{"compound": "RbMnO4", "space_group": "Pnma", "system": "holes", "method": "r²SCAN+SOC", "remark": "The holes are so heavy that they may hop rather than move in bands, which the calculation assumes", "thermoelectric power at 900 K and a carrier density of 1e+18 cm⁻³ [μV/K]": 878, "thermoelectric power at 900 K and a carrier density of 1e+19 cm⁻³ [μV/K]": 680, "thermoelectric power at 900 K and a carrier density of 1e+20 cm⁻³ [μV/K]": 481, "thermoelectric power at 900 K and a carrier density of 1e+21 cm⁻³ [μV/K]": 284}
{"compound": "BeAlB", "space_group": "#216", "system": "CB electrons", "method": "r²SCAN+SOC", "remark": "The undoped crystal's own electrons and holes change the coefficient by 10 μV/K or more up to 10¹⁹ per cm³ at 300 K, up to 10²⁰ at 600 K and up to 10²⁰ at 900 K, and the second set's often at heavier doping and lower temperature too. Those values, of which some even have their sign reversed, hang on the gap, and on giving electrons and holes the same relaxation time. r2SCAN can close a real gap. HSE06 gives these bands a gap of 0.24 eV", "thermoelectric power at 900 K and a carrier density of 1e+18 cm⁻³ [μV/K]": 17, "thermoelectric power at 900 K and a carrier density of 1e+19 cm⁻³ [μV/K]": 10, "thermoelectric power at 900 K and a carrier density of 1e+20 cm⁻³ [μV/K]": -57, "thermoelectric power at 900 K and a carrier density of 1e+21 cm⁻³ [μV/K]": -71}
{"compound": "SrMgF4", "space_group": "#63", "system": "mobile holes (h⁺)", "method": "r²SCAN+SOC", "remark": "The holes are so heavy that they may hop rather than move in bands, which the calculation assumes", "thermoelectric power at 900 K and a carrier density of 1e+18 cm⁻³ [μV/K]": 896, "thermoelectric power at 900 K and a carrier density of 1e+19 cm⁻³ [μV/K]": 698, "thermoelectric power at 900 K and a carrier density of 1e+20 cm⁻³ [μV/K]": 500, "thermoelectric power at 900 K and a carrier density of 1e+21 cm⁻³ [μV/K]": 301}
{"compound": "CdIn2SnAs4", "space_group": "#121", "system": "mobile holes (h⁺)", "method": "r²SCAN+SOC", "remark": "The undoped crystal's own electrons and holes change the coefficient by 10 μV/K or more up to 10¹⁹ per cm³ at 300 K, up to 10¹⁹ at 600 K and up to 10²⁰ at 900 K, and the second set's often at heavier doping and lower temperature too. Those values, of which some even have their sign reversed, hang on the gap, and on giving electrons and holes the same relaxation time. r2SCAN usually makes a gap too narrow. HSE06 gives these bands a gap of 0.30 eV", "thermoelectric power at 900 K and a carrier density of 1e+18 cm⁻³ [μV/K]": -52, "thermoelectric power at 900 K and a carrier density of 1e+19 cm⁻³ [μV/K]": 73, "thermoelectric power at 900 K and a carrier density of 1e+20 cm⁻³ [μV/K]": 234, "thermoelectric power at 900 K and a carrier density of 1e+21 cm⁻³ [μV/K]": 110}
{"compound": "Hg2CdSe2S", "space_group": "#36", "system": "mobile holes (h⁺)", "method": "r²SCAN+SOC", "remark": "The undoped crystal's own electrons and holes change the coefficient by 10 μV/K or more up to 10¹⁹ per cm³ at 300 K, up to 10¹⁹ at 600 K and up to 10²⁰ at 900 K, and the second set's often at heavier doping and lower temperature too. Those values, of which some even have their sign reversed, hang on the gap, and on giving electrons and holes the same relaxation time. r2SCAN usually makes a gap too narrow. HSE06 gives these bands a gap of 0.54 eV", "thermoelectric power at 900 K and a carrier density of 1e+18 cm⁻³ [μV/K]": -90, "thermoelectric power at 900 K and a carrier density of 1e+19 cm⁻³ [μV/K]": -26, "thermoelectric power at 900 K and a carrier density of 1e+20 cm⁻³ [μV/K]": 249, "thermoelectric power at 900 K and a carrier density of 1e+21 cm⁻³ [μV/K]": 132}
{"compound": "Na2HPO4·H2O", "space_group": "#2", "system": "CB electrons", "method": "r²SCAN+SOC", "thermoelectric power at 900 K and a carrier density of 1e+18 cm⁻³ [μV/K]": -548, "thermoelectric power at 900 K and a carrier density of 1e+19 cm⁻³ [μV/K]": -352, "thermoelectric power at 900 K and a carrier density of 1e+20 cm⁻³ [μV/K]": -167}
{"compound": "CaSn2Se3", "space_group": "#71", "system": "CB electrons", "method": "r²SCAN+SOC", "remark": "The undoped crystal's own electrons and holes change the coefficient by 10 μV/K or more up to 10¹⁸ per cm³ at 600 K and up to 10¹⁹ at 900 K, and the second set's often at heavier doping and lower temperature too. Those values hang on the gap, and on giving electrons and holes the same relaxation time. r2SCAN usually makes a gap too narrow. HSE06 gives these bands a gap of 0.72 eV", "thermoelectric power at 900 K and a carrier density of 1e+18 cm⁻³ [μV/K]": -143, "thermoelectric power at 900 K and a carrier density of 1e+19 cm⁻³ [μV/K]": -401, "thermoelectric power at 900 K and a carrier density of 1e+20 cm⁻³ [μV/K]": -241, "thermoelectric power at 900 K and a carrier density of 1e+21 cm⁻³ [μV/K]": -95}
{"compound": "SnSO4", "space_group": "P-1", "system": "holes", "method": "HSE06+SOC", "thermoelectric power at 900 K and a carrier density of 1e+18 cm⁻³ [μV/K]": 648, "thermoelectric power at 900 K and a carrier density of 1e+19 cm⁻³ [μV/K]": 450, "thermoelectric power at 900 K and a carrier density of 1e+20 cm⁻³ [μV/K]": 256, "thermoelectric power at 900 K and a carrier density of 1e+21 cm⁻³ [μV/K]": 94}
{"compound": "β-MgCl2", "space_group": "P-3m1", "system": "holes", "method": "HSE06+SOC", "thermoelectric power at 900 K and a carrier density of 1e+18 cm⁻³ [μV/K]": 752, "thermoelectric power at 900 K and a carrier density of 1e+19 cm⁻³ [μV/K]": 554, "thermoelectric power at 900 K and a carrier density of 1e+20 cm⁻³ [μV/K]": 358, "thermoelectric power at 900 K and a carrier density of 1e+21 cm⁻³ [μV/K]": 180}
{"compound": "delta-Y2S3", "system": "mobile holes (h⁺)", "method": "r²SCAN+SOC", "thermoelectric power at 900 K and a carrier density of 1e+18 cm⁻³ [μV/K]": 644, "thermoelectric power at 900 K and a carrier density of 1e+19 cm⁻³ [μV/K]": 446, "thermoelectric power at 900 K and a carrier density of 1e+20 cm⁻³ [μV/K]": 254, "thermoelectric power at 900 K and a carrier density of 1e+21 cm⁻³ [μV/K]": 100}
{"compound": "Ag2Al2GeO6", "space_group": "#12", "system": "CB electrons", "method": "HSE06+SOC", "thermoelectric power at 900 K and a carrier density of 1e+18 cm⁻³ [μV/K]": -564, "thermoelectric power at 900 K and a carrier density of 1e+19 cm⁻³ [μV/K]": -366, "thermoelectric power at 900 K and a carrier density of 1e+20 cm⁻³ [μV/K]": -181}
{"compound": "TlAlCl4", "space_group": "#62", "system": "mobile holes (h⁺)", "method": "HSE06+SOC", "thermoelectric power at 900 K and a carrier density of 1e+18 cm⁻³ [μV/K]": 751, "thermoelectric power at 900 K and a carrier density of 1e+19 cm⁻³ [μV/K]": 552, "thermoelectric power at 900 K and a carrier density of 1e+20 cm⁻³ [μV/K]": 354, "thermoelectric power at 900 K and a carrier density of 1e+21 cm⁻³ [μV/K]": 158}
{"compound": "BiIn3S4", "space_group": "#9", "system": "mobile holes (h⁺)", "method": "r²SCAN+SOC", "remark": "The undoped crystal's own electrons and holes change the coefficient by 10 μV/K or more up to 10¹⁸ per cm³ at 600 K and up to 10¹⁹ at 900 K, and the second set's often at heavier doping and lower temperature too. Those values, of which some even have their sign reversed, hang on the gap, and on giving electrons and holes the same relaxation time. r2SCAN usually makes a gap too narrow. HSE06 gives these bands a gap of 1.05 eV", "thermoelectric power at 900 K and a carrier density of 1e+18 cm⁻³ [μV/K]": -275, "thermoelectric power at 900 K and a carrier density of 1e+19 cm⁻³ [μV/K]": 437, "thermoelectric power at 900 K and a carrier density of 1e+20 cm⁻³ [μV/K]": 319, "thermoelectric power at 900 K and a carrier density of 1e+21 cm⁻³ [μV/K]": 125}
{"compound": "GaAlTe2", "space_group": "#187", "system": "mobile holes (h⁺)", "method": "r²SCAN+SOC", "remark": "The undoped crystal's own electrons and holes change the coefficient by 10 μV/K or more up to 10¹⁸ per cm³ at 900 K, and the second set's often at heavier doping and lower temperature too. Those values hang on the gap, and on giving electrons and holes the same relaxation time. r2SCAN usually makes a gap too narrow. HSE06 gives these bands a gap of 1.10 eV", "thermoelectric power at 900 K and a carrier density of 1e+18 cm⁻³ [μV/K]": 314, "thermoelectric power at 900 K and a carrier density of 1e+19 cm⁻³ [μV/K]": 331, "thermoelectric power at 900 K and a carrier density of 1e+20 cm⁻³ [μV/K]": 150}
{"compound": "SrSi2O5", "space_group": "#64", "system": "CB electrons", "method": "HSE06+SOC", "thermoelectric power at 900 K and a carrier density of 1e+18 cm⁻³ [μV/K]": -533, "thermoelectric power at 900 K and a carrier density of 1e+19 cm⁻³ [μV/K]": -336, "thermoelectric power at 900 K and a carrier density of 1e+20 cm⁻³ [μV/K]": -153}
{"compound": "InGaAsP", "space_group": "#160", "system": "CB electrons", "method": "r²SCAN+SOC", "remark": "The undoped crystal's own electrons and holes change the coefficient by 10 μV/K or more up to 10¹⁸ per cm³ at 600 K and up to 10¹⁹ at 900 K, and the second set's often at heavier doping and lower temperature too. Those values hang on the gap, and on giving electrons and holes the same relaxation time. r2SCAN usually makes a gap too narrow. HSE06 gives these bands a gap of 0.61 eV", "thermoelectric power at 900 K and a carrier density of 1e+18 cm⁻³ [μV/K]": -148, "thermoelectric power at 900 K and a carrier density of 1e+19 cm⁻³ [μV/K]": -173, "thermoelectric power at 900 K and a carrier density of 1e+20 cm⁻³ [μV/K]": -110}